Computed values

| crystal | symmetry | functional | result |
|---|---|---|---|
| SrIrGe3 | Fmm2 | DFT-r2SCAN | unit-cell volume (Z = 4) 405.0 Å³; volume per atom 20.25 Å³ |
| PdAgCuS4 | Imma | DFT-r2SCAN | unit-cell volume (Z = 4) 523.0 Å³; volume per atom 18.68 Å³ |
| ScTaN2O | Fmm2 | DFT (LDA) | unit-cell volume 485.4 Å³; number of formula units Z 8 |
| Cs2AuBi | Cmcm | DFT-r2SCAN | unit-cell volume 715.2 Å³; number of formula units Z 4 |